DFT results

orthorhombic Hf<sub>4</sub>Ni (No. 72) / PET-OMat-S (machine-learned potential) / volume 20 Å³/atom